{"compound": "P21/m HfS3(001) on Fm-3m Mg2Ge(110)", "method": "r2SCAN+rVV10 with HSE06 band edges", "valence band lineup (HfS3 measured from Mg2Ge) [eV]": -1.31, "conduction band lineup (HfS3 measured from Mg2Ge) [eV]": 0.209}
{"compound": "Ni3Sn4", "space_group": "C2/m", "system": "dilute Ta solute", "method": "r²SCAN", "remark": "it replaces Sn", "solution energy referenced to the solute chemical potential at saturation [eV]": 1.14, "misfit volume ΔV [Å³ per solute atom]": -4.8}
{"compound": "ThBi", "space_group": "P63/mmc", "method": "HSE", "atomic volume [Å³ per atom]": 34.7}
{"compound": "C12H12CoN2O6V2", "space_group": "#2", "method": "r2SCAN+rVV10", "net magnetic moment μ [μ_B/atom]": 0.00}